{"compound": "Bi₁.₈Sb₀.₂Te₃", "space_group": "R3̄m, no. 166", "system": "substitutionally disordered alloy", "method": "HSE06", "gaps to the conduction edge at other points (near k = (0, 0.07, 1.04)) [eV]": 1.01, "gaps to the conduction edge at other points (zone-boundary point k = (0.5, 0, 0.5)) [eV]": 1.10, "gaps to the conduction edge at other points (near k = (0.07, 0.07, 0)) [eV]": 1.13}
{"compound": "LaLu₀.₁₂₅Sc₀.₈₇₅O₃", "space_group": "Pnma, no. 62", "system": "substitutionally disordered alloy", "method": "HSE06", "gaps to the conduction edge at other points (near k = (0.05, 0.04, 0.25)) [eV]": 5.97, "gaps to the conduction edge at other points (zone-boundary point k = (0.5, 0, 0.5)) [eV]": 6.26}
{"compound": "Mg0.5Zn0.5SiAs2", "space_group": "I-42d", "system": "random alloy", "method": "HSE06", "gaps to the conduction edge at other points (near k = (0.07, 0, 1)) [eV]": 2.04}
{"compound": "Bi₁.₉₅₈La₀.₀₄₂S₃", "space_group": "Pnma, no. 62", "system": "substitutionally disordered alloy", "method": "HSE06", "gaps to the conduction edge at other points (near k = (0, 0.26, 0)) [eV]": 2.19}
{"compound": "ZrSe₀.₃₃₃S₂.₆₆₇", "space_group": "P2₁/m, no. 11", "system": "substitutionally disordered alloy", "method": "HSE06", "gaps to the conduction edge at other points (zone-boundary point k = (0.5, 0, 0)) [eV]": 2.22, "gaps to the conduction edge at other points (zone-boundary point k = (0.5, 0, −0.5)) [eV]": 2.35}
{"compound": "LaLu₀.₂₅Sc₀.₇₅O₃", "space_group": "Pnma, no. 62", "system": "substitutionally disordered alloy", "method": "HSE06", "gaps to the conduction edge at other points (near k = (0.05, 0.04, 0.25)) [eV]": 5.95, "gaps to the conduction edge at other points (zone-boundary point k = (0.5, 0, 0.5)) [eV]": 6.25}